EAM (force field) gives TaW<sub>7</sub> (space group Cmmm) a unit cell volume (Z = 2) of 257.0 Å³.